Simulation summary

With r²SCAN+SOC, we obtain for tetragonal Ag2YLa (space group P4/mmm) a unit-cell volume (4 atoms) of 102.8 Å³.
Calculations on orthorhombic Zn3Cu2PdScHf2 (space group Amm2) with DFT-PBEsol yield a volume of the unit cell of 285.2 Å³, a number of atoms in the cell of 18 and a volume per atom of 15.85 Å³.
With DFT (LDA), we obtain for tetragonal Cu2Ta3 (space group I4/mmm) a volume of the conventional unit cell (Z = 2) of 149.0 Å³.
With DFT (r2SCAN), we obtain for X2-yttrium orthosilicate (space group C2/c) a volume of the conventional unit cell of 858.2 Å³ and a number of atoms in the cell of 64.
With r²SCAN+rVV10, we obtain for orthorhombic ZrBa2F8 (space group Pnma) a unit cell volume (Z = 4) of 632.3 Å³.
With DFT (r2SCAN), we obtain for orthorhombic AgCu5 (space group Pmmm) a conventional cell volume of 74.82 Å³ and a number of formula units Z of 1.
With r²SCAN+rVV10, we obtain for tetragonal Sr3SiO5 (tristrontium silicate) (space group I4/mcm) a cell volume V of 503.3 Å³ and a number of atoms in the cell of 36.
With DFT (r2SCAN), we obtain for rhombohedral ReMnRa2O6 (space group R-3m) a unit-cell volume (hexagonal axes, Z = 6) of 871.2 Å³.
With SevenNet-l3i5 (machine-learned potential), we obtain for YSc4Al2N7 (space group I4mm) a unit cell volume of 318.4 Å³ and a number of formula units Z of 2.
Calculations on cubic InCuMg (space group F-43m) with MS2 yield a unit cell volume of 235.9 Å³ and a number of atoms in the cell of 12.
Calculations on VSn (space group R-3m) with DFT-PBEsol yield a unit cell volume (hexagonal axes, Z = 3) of 105.2 Å³.
Calculations on Al4P2AsSb (space group R3m) with GFN1-xTB (tight binding) yield a unit cell volume (hexagonal axes) of 532.3 Å³ and a number of formula units Z of 3.
With optB88-vdW, we obtain for orthorhombic AuBS2 (space group Pmc21) a conventional cell volume of 162.2 Å³ and a number of formula units Z of 2.
Calculations on K2MgCl2I2 (space group I4/mmm) with DFT (LDA) yield a unit-cell volume (Z = 2) of 406.6 Å³.
With DFT-PBEsol, we obtain for MgS (space group P63mc) a unit-cell volume of 180.2 Å³, a number of formula units Z of 4 and a volume per atom of 22.52 Å³.
With hybrid DFT (HSE06), we obtain for beta-Zn2P2O7 (space group C2/m) a unit cell volume (Z = 2) of 239.1 Å³.
Calculations on BaAlRhO4 (space group P21/m) with DFT (r2SCAN) yield a conventional cell volume of 373.5 Å³, a number of atoms in the cell of 28 and a volume per atom of 13.34 Å³.
Calculations on monoclinic Ga2Zn5Mg17Se24 (space group Pm) with HSEsol yield a volume of the conventional unit cell of 1203 Å³ and a number of atoms in the cell of 48.
Calculations on cubic LuLiCs2I6 (space group Fm-3m) with hybrid DFT (HSE06) yield a unit cell volume (Z = 4) of 1716 Å³.
With DFT-PBEsol, we obtain for monoclinic CaCdMg2O4 (space group Cm) a unit cell volume (16 atoms) of 228.5 Å³.
With DFT (r2SCAN), we obtain for orthorhombic Ca3SiO (space group Pnma) a unit cell volume of 415.2 Å³ and a number of formula units Z of 4.
With hybrid DFT (HSE06), we obtain for tetragonal Ga3AgAs2Se2 (space group P-4m2) a unit cell volume (8 atoms) of 192.6 Å³.
With HSEsol, we obtain for rhombohedral Hg4MgS3Te2 (space group R3m) a cell volume V (hexagonal axes) of 845.2 Å³ and a number of atoms in the cell of 30.
Calculations on cubic InYCs2Cl6 (space group Fm-3m) with DFT (r2SCAN) yield a unit cell volume of 1445 Å³ and a number of atoms in the cell of 40.
With rev-vdW-DF2, we obtain for monoclinic GaBi3S3Te3 (space group Pm) a unit cell volume (Z = 1) of 295.7 Å³ and a volume per atom of 29.57 Å³.
Calculations on monoclinic TaZr2Co2N5 (space group Cm) with DFT (r2SCAN) yield a cell volume of 221.6 Å³ and a number of formula units Z of 2.
With DFT (r2SCAN), we obtain for CsNa2Si17 (space group Fd-3m) a unit cell volume (Z = 8) of 3224 Å³.
With DFT (LDA), we obtain for trigonal PtSnHfSe6 (space group P3m1) a volume of the unit cell of 205.1 Å³ and a number of atoms in the cell of 9.
Calculations on tetragonal WCs2OCl5 (space group I4mm) with hybrid DFT (HSE06) yield a unit cell volume of 563.9 Å³ and a number of atoms in the cell of 18.
Calculations on cubic AuNi4Lu (space group F-43m) with hybrid DFT (HSE06) yield a cell volume of 323.9 Å³ and a number of formula units Z of 4.
Calculations on γ-InSe (space group R3m) with r²SCAN+D4 yield a cell volume V (hexagonal axes) of 357.8 Å³ and a number of atoms in the cell of 12.
Calculations on orthorhombic TaHfLaO6 (space group P212121) with DFT (r2SCAN) yield a volume of the unit cell of 481.7 Å³, a number of formula units Z of 4 and a volume per atom of 13.38 Å³.